Calculated properties

formula  space group  functional  formation energy [eV per atom]  expt.
BaCu₂Ga₅ intermetallic  Immm  r2SCAN meta-GGA  -0.3  -
Cr3S4  P63/m  r2SCAN meta-GGA  -1.0  Cr3S4 (brezinaite, C2/m): formation enthalpy -599.2 kJ/mol (298.15 K)